DFT results

r²SCAN+rVV10 run on KPdPu2Se4 [Cmcm] finished: E_form = -1.5 eV/atom